Calculated properties

Ti2FeB2 in Cmmm / r2SCAN / free-carrier plasma frequency 4.13 eV / r.m.s. Fermi speed 4.01 ×10⁵ m/s / ρ_0 × λ 12.3 ×10⁻¹⁶ Ω m² / minimum plasma frequency 2.55 eV / plasma frequency along the direction where it is highest 4.85 eV / figure of merit ρλ along the optimal transport axis 8.85 ×10⁻¹⁶ Ω m²
Ca₂Sb in No. 129 / HSE06 / largest unsigned sphere-projected magnetic moment among calcium sites 0.23 μB